Ca$_2$Cr$_2$O$_5$ (P4/mmm, tetragonal) was studied in MACE-MPA-0 (machine-learned potential) (remark: not the ground state), where its volume equals 12.4 Å³ per atom.
Within vdW-DF-cx, L10 FePt (P4/mmm) (on the lattice of RuPt) (remark: without LO-TO splitting) is found to have a highest zone-center phonon of 177 cm⁻¹.
Al$_8$As$_3$Sb$_5$ (R3m, rhombohedral) (pressure: 8 GPa) was studied in r²SCAN, where its hole mass (harmonic mean over directions) equals 0.318 m_e.
Cu2In2Te3S (C2) was studied in r2SCAN+rVV10, where its band centre from the valence band top (filled shells, Te 5s) equals -11.66 eV, its electrons per atom (filled shells, Te 5p) equals 4.5, its band centre from the valence band top (filled shells, Te 5p) equals -3.19 eV, its electrons per atom (filled shells, S 3p) equals 4.7 and its band centre from the valence band top (filled shells, S 3p) equals -4.31 eV.
SrCu$_2$In$_3$ (Cmcm, orthorhombic) was studied in r²SCAN, where its unscreened plasma energy of free electrons equals 2.90 eV, its least unscreened plasma energy over polarisations equals 1.93 eV, its lowest plasmon equals 11.51 eV, its plasmonic quality −ε1/ε2 at 633 nm equals 0.05, its sunlight absorbed by an opaque piece equals 38 % and its daylight through a 10 nm film equals 15 %.
Within HSE06, Ba2CaOsO6 (Fm-3m) is found to have a calculated band gap of 0.79 eV.
FeSb$_3$(PO$_4$)$_6$ (R3, rhombohedral) was studied in r2SCAN+U, where its formation energy equals -2.16 eV per atom.
α-Ga$_4$GeO$_8$ (C2/m, monoclinic) (calculated at 600 K) was studied in r²SCAN, where its cubic forces at classical thermal displacements percent of harmonic equals 19, its four phonon percent of heat carrying phonons scattering equals 9 and its tunnelling percent of conductivity equals 9.
Within r²SCAN, Hf(CN$_2$)$_2$ (Pbcn, orthorhombic) is found to have a bulk over shear modulus of 2.87, a longitudinal sound speed of 4.70 km/s, a transverse sound speed of 2.29 km/s, a mean sound speed of 2.58 km/s, a Debye temperature of 303 K and a minimum lattice thermal conductivity of 0.81 W/(m K).
Within HSE06, LiLuO$_2$ (I4$_1$/amd, tetragonal) is found to have a calculated band gap of 5.75 eV.
the Pm$\bar{3}$m SrZrO$_3$ (100)/I4$_1$/amd ZrSiO$_4$ (110) interface was studied in r2SCAN+rVV10, where its work of separation equals 1.50 J/m², its shortest distance across equals 2.08 Å and its interface dipole equals -1.79 eV.
N substituting for B (next to 5 B and 1 C) in B13C2 (R-3m) (1 in 52) was studied in BEEF-vdW, where its density of states within about 0.4 eV of the Fermi level equals 0.168 states/eV per atom.
AuAlZn (P4/nmm, tetragonal) (1/1 SL) was studied in r²SCAN, where its density of states within about 0.4 eV of the Fermi level equals 0.328 states/eV per atom.
The (100) surface of Rb4Nb9O16 (Fmm2) was studied in r²SCAN, where its surface energy equals 0.17 J/m².
Within PBEsol+U, LaIrSbO$_6$ (P312, trigonal) is found to have an elastic constant (C11) of 246 GPa, an elastic constant (C12) of 137 GPa, an elastic constant (C13) of 103 GPa, an elastic constant (C33) of 157 GPa, an elastic constant (C44) of 55.4 GPa and an elastic constant (C15) of 19.2 GPa.
ScNbCoRu (P4mm, tetragonal) was studied in r²SCAN, where its site moments (Sc) equals -0.09 μB, its site moments (Nb) equals -0.03 μB, its site moments (Co) equals 1.51 μB and its site moments (Ru) equals 0.05 μB.